First-principles data

Q: What does r2SCAN+D3(BJ) give for NbS2 (#186)?
A: The cell volume V is 117.1 Å³ and the number of atoms in the cell is 6.

Q: What does HSE give for post-perovskite MgGeO3 (Cmcm)?
A: The conventional cell volume is 181.1 Å³ and the number of atoms in the cell is 20.

Task: estimate the HSE result for Mg3MoN4 (#12).
Answer: cell volume V 388.8 Å³ and number of formula units Z 4

Q: What does r²SCAN give for wurtzite SiGe?
A: The unit cell volume is 85.20 Å³ and the number of formula units Z is 2.